First-principles data

At the r2SCAN level, Li2PbUSe4 [P2/m] shows a unit cell volume (8 atoms) of 199.1 Å³.
According to r2SCAN+D3(BJ)-ATM, trigonal sodium hexafluorostannate [#162] has a volume of the conventional unit cell (9 atoms) of 119.7 Å³.
At the PBEsol level, Ti2CN [R-3m] shows a volume of the conventional unit cell (hexagonal axes) of 115.2 Å³, a number of atoms in the cell of 12 and a volume per atom of 9.596 Å³.
According to r2SCAN, trigonal Li2HfN2 [#164] has a unit cell volume (5 atoms) of 49.40 Å³.
At the r2SCAN level, monoclinic Ba2(AsO4)F [#14] shows a volume of the conventional unit cell (Z = 4) of 589.4 Å³.
According to vdW-DF3-opt2, trigonal PbHg3SSe3 [#156] has a cell volume (8 atoms) of 248.0 Å³.
According to r2SCAN, cubic Pt3CuB [#221] has a volume of the unit cell of 69.95 Å³, a number of atoms in the cell of 5 and a volume per atom of 13.99 Å³.
At the r2SCANh level, Bi4W2TeO15 [C2/c] shows a unit cell volume (88 atoms) of 1167 Å³ and a volume per atom of 13.26 Å³.